| crystal | symmetry | functional | remark | result |
|---|---|---|---|---|
| Cs2SiP2 | Ibam | PBEsol | - | cell volume V 640.1 Å³; number of atoms in the cell 20 |
| CsCNS | Pnma | r2SCAN | - | cell volume (Z = 4) 426.1 Å³; volume per atom 26.63 Å³ |
| Bi2Te2S | P63mc | rev-vdW-DF2 | - | cell volume (Z = 2) 319.5 Å³ |
| CoTa2S6 | P-1 | r2SCAN+rVV10 | - | volume of the conventional unit cell (Z = 2) 371.5 Å³ |
| CsLuTe2 | P63/mmc | MACE-MPA-0 (machine-learned potential) | - | volume of the conventional unit cell (Z = 2) 312.1 Å³; volume per atom 39.02 Å³ |
| Zn2PbBi | Pm | PET-OMat-S (machine-learned potential) | doubtful | unit-cell volume 98.06 Å³; number of atoms in the cell 4 |
| Ta2WMoAs4 | Amm2 | PBEsol | - | conventional cell volume 262.7 Å³; number of formula units Z 2 |
| In2AlSe4 | I-4 | PBEsol | - | unit cell volume 395.1 Å³; number of atoms in the cell 14 |
| Ga3AlSb2As2 | Cm | PBEsol | - | unit-cell volume 409.9 Å³; number of atoms in the cell 16; volume per atom 25.62 Å³ |
| La3RuSn | Pm-3m | SCAN | - | cell volume (Z = 1) 158.4 Å³ |
| hcp Re | - | LDA | - | unit cell volume (2 atoms) 28.67 Å³ |
| Hg6S2Te3Se | P1 | r2SCAN+rVV10 | - | cell volume 365.7 Å³; number of formula units Z 1; volume per atom 30.48 Å³ |
| BaCa4Te3Se2 | Cm | r2SCAN | - | cell volume V (20 atoms) 640.9 Å³ |
| C3H12AlN | R3m | rVV10 | - | unit cell volume (hexagonal axes, Z = 3) 469.1 Å³ |
| rhombohedral AgBiSe2 | R-3m | r2SCAN+rVV10 | - | unit cell volume (hexagonal axes, 12 atoms) 292.7 Å³; volume per atom 24.39 Å³ |
| CdO | I4/m | CAM-B3LYP | - | unit cell volume (Z = 8) 308.4 Å³; volume per atom 19.28 Å³ |
| Re2RuZn2P3 | Pm | r2SCAN+rVV10 | - | unit cell volume (80 atoms) 1150 Å³; volume per atom 14.37 Å³ |
| KC3ON4H | C2/c | r2SCAN | - | volume of the unit cell 1867 Å³; number of formula units Z 16 |
| ZrTaC | C2/m | r2SCAN | - | conventional cell volume (Z = 4) 184.4 Å³ |
| YHfNi4 | F-43m | r2SCAN | - | volume of the conventional unit cell (24 atoms) 341.4 Å³ |
| tolbachite (CuCl2) | C2/m | PBE+D3(BJ) | - | volume of the conventional unit cell (6 atoms) 129.2 Å³ |
| Ta2V3Al | R-3m | BEEF-vdW | - | cell volume (hexagonal axes, 18 atoms) 275.1 Å³; volume per atom 15.28 Å³ |
| RuGe2 | Fm-3m | MACE-MPA-0 (machine-learned potential) | - | unit cell volume 205.3 Å³; number of atoms in the cell 12 |
| Sc5MoTcC7 | Amm2 | PBEsol | - | unit cell volume 338.0 Å³; number of atoms in the cell 28 |
| Ti4CrMoCo2 | P4/mmm | MS-B86bl | - | unit-cell volume 114.0 Å³; number of atoms in the cell 8 |
| Mo2TaNbAs6 | Cm | PBEsol | - | unit cell volume 355.1 Å³; number of formula units Z 2 |
| TmPdGe | Pnma | PBE | - | unit cell volume 229.8 Å³; number of formula units Z 4 |
| Cd2Hg2SeS3 | C2 | PBEsol | - | volume of the unit cell 413.4 Å³; number of atoms in the cell 16 |
| wolframite-type MgWO4 | P2/c | r2SCAN | - | conventional cell volume (Z = 2) 131.1 Å³ |
| V6FeAu | Pm-3 | PBEsol | - | cell volume (8 atoms) 104.0 Å³ |
| PdCu5 | Cmmm | MEAM (force field) | - | unit cell volume 143.3 Å³; number of atoms in the cell 12 |
| Li47TcO23N | Pm | r2SCAN | - | unit-cell volume (Z = 1) 565.2 Å³ |